crystal, space group, system, measured, theory, remark, result
β-(InxGa1−x)2O3 (x = 0.25)–β-Al0.75In0.5Ga0.75O3 heterointerface grown on β-In0.25Ga1.75O3(001), -, -, -, a dielectric-dependent hybrid + SOC, this method failed a lab check: barrier for holes, VBO (β-In0.5Ga1.5O3 relative to β-Al0.75In0.5Ga0.75O3) 0.0213 eV
boron carbide, Cm, conduction electrons, -, HSE06 + SOC, -, Seebeck coefficient at 900 K and a carrier concentration of 1e+18 cm⁻³ -743 μV K⁻¹; Seebeck coefficient at 900 K and a carrier concentration of 1e+19 cm⁻³ -545 μV K⁻¹; Seebeck coefficient at 900 K and a carrier concentration of 1e+20 cm⁻³ -349 μV K⁻¹; Seebeck coefficient at 900 K and a carrier concentration of 1e+21 cm⁻³ -167 μV K⁻¹
Ca2FePdN, P4/mmm, -, -, r²SCAN, -, Bader volume averaged over Ca sites 13.2 Å3; Bader volume averaged over Fe sites 17.6 Å3; Bader volume averaged over Pd sites 32.2 Å3; Bader volume averaged over N sites 14.4 Å3
Ca6HfO8, Fm-3m, holes, -, r²SCAN + SOC, -, maximum PF/τ at 300 K 17 ×10¹⁰ W/(m K² s); maximum PF/τ at 600 K 27 ×10¹⁰ W/(m K² s); maximum PF/τ at 900 K 32 ×10¹⁰ W/(m K² s)
ZrO2, P42/nmc, Nb on Zr's site, -, r²SCAN with HSE06 band edges, -, "ZPL position for hole capture by a center of charge 0 4.06 eV; dFC (hole capture, initial charge state 0) 0.92 eV; average phonon energy ⟨ħω⟩ for hole trapping at a defect of charge 0 69 meV; lower bound on the Huang–Rhys factor S for hole capture in charge state 0 13.3; ΔEb (classical, nonradiative hole capture, q = 0) 2.66 eV; peak photon energy emitted if hole capture by the 0 charge state is radiative 3.13 eV"
LiYPdSi, F-43m, -, -, BEEF-vdW, -, lowest optical-branch frequency at the BZ center (negative for an imaginary mode) 155.4 cm-1
AlP/GaAs0.125P0.875 on GaP(001), -, -, -, HSE06 + SOC, -, CBO (GaAs0.125P0.875 relative to AlP) 0.603 eV; VBO (AlP relative to GaAs0.125P0.875) -0.712 eV; calculated Eg(AlP) 2.204 eV; calculated Eg(GaAs0.125P0.875) 2.095 eV
Ba2PaPuO6, P21/c, -, "Ba2PaPuO6 (cubic, Fm-3m): density = 8.34 g/cm³", r²SCAN+U, -, energy above the hull (EAH) 0.0 meV per atom; density 8.06 g/cm³
MgIn2Se4, I-42m, +1.6% biaxial strain in the (110) plane, -, PET-MAD-S 1.6 (machine-learned potential), -, lowest optical-branch frequency at the BZ center (negative for an imaginary mode) 65.46 cm-1
GeSn4S7Se3, P3m1, -, -, r²SCAN, doubtful: it includes the strain energy of another functional's geometry, heat of formation -0.41 eV per atom
Tb4Sb3, I-43d, dilute Fe solute, -, r²SCAN+rVV10, it replaces Sb; 4f moments left out, enthalpy of solution at saturation 1.02 eV; relaxation volume ΔV_rel -4.5 Å³ per solute atom; impurity magnetic moment 2.5 μ_B
ScNb2Rh9, P4/mmm, "neutral antisite niobium on the scandium sublattice, 48 atoms per supercell", -, r²SCAN, -, average outward movement of the atoms coordinating the defect site -0.033 angstrom; max. displacement of host atoms 0.036 angstrom
Na2FeTcF8, Cmmm, -, -, r²SCAN+U, -, net magnetization 0.071 T
YBi2O4F, P4/mmm, hole-type charge carriers, -, r²SCAN + SOC, -, Seebeck coefficient at 600 K and a carrier concentration of 1e+18 cm⁻³ 751 μV K⁻¹; Seebeck coefficient at 600 K and a carrier concentration of 1e+19 cm⁻³ 552 μV K⁻¹; Seebeck coefficient at 600 K and a carrier concentration of 1e+20 cm⁻³ 355 μV K⁻¹; Seebeck coefficient at 600 K and a carrier concentration of 1e+21 cm⁻³ 163 μV K⁻¹
RBBF, R32, -, "size of the birefringence = 0.08 (single crystal, at 200 nm)", r²SCAN, -, ε_inf 2.16; phonon contribution to the static permittivity 2.67; index of refraction 1.47; Δn 0.071; normal-incidence reflectivity from ε∞ 0.036; αe 7.49 Å³ per formula unit
(01-12)-oriented Co3Ni2 surface, R-3m, -, -, r²SCAN, -, specific surface energy 2.49 J/m^2
(110)-oriented CaAuZn3 surface, Cmcm, 15.3 Å thick film, -, r²SCAN, -, specific surface energy 0.81 J/m^2
Tb/AlGaSb2(110) Schottky contact, -, -, -, r²SCAN with HSE06 band edges, this method failed a lab check: a barrier's change between two contacts on one III–V crystal; this method failed a lab check: a barrier's change between two nitrides or other such compounds on Si or Ge; 4f levels left out, Schottky barrier to the conduction band 0.32 eV; Schottky barrier to the valence band 0.53 eV
HgPtCl6, C2/m, "nanosheet, 1 monolayer", -, SCAN+rVV10, -, cleavage energy 0.23 J/m^2
Bi2MgO4, C2/m, missing bismuth atom, -, r²SCAN with HSE06 band edges, -, acceptor ionization energy (−1/0) 0.93 eV; (−1/0) acceptor level below the conduction band 2.30 eV; (−2/−1) double acceptor level above the valence band 1.08 eV; (−2/−1) double acceptor level below the conduction band 2.15 eV; (−3/−2) triple acceptor level above the valence band 1.21 eV; (−3/−2) triple acceptor level below the conduction band 2.02 eV
Ga3AlSb2P2, Cmm2, -, -, r²SCAN, -, mh* (harmonic average over directions) 0.169 m_0
GeBiO2I, I4mm, -, -, rMGGAC, -, electron effective mass 0.38 m_0
AgBiVO5, P-1, -, -, r²SCAN, -, Ag 4d PDOS per atom integrated over occupied states 9.4; centroid of the occupied Ag 4d PDOS (E_VBM = 0) -2.91 eV; Bi 6s PDOS per atom integrated over occupied states 1.7; centroid of the occupied Bi 6s PDOS (E_VBM = 0) -8.33 eV; Bi 6p PDOS per atom integrated over occupied states 1.3; centroid of the occupied Bi 6p PDOS (E_VBM = 0) -3.80 eV
Hf2MoPtSi2, Pmn21, -, -, r²SCAN, -, N(E) within ~0.4 eV of EF 0.513 states/eV per atom